Calculated properties

- KMgP (P4/nmm), temperature: 300: Boltzmann equation in PET-OMAD (on a structure that the potential relaxed and DFT didn't) mean free path above which phonons carry half of the heat at 300 K (Boltzmann transport, machine-learned potential) 14.4 nm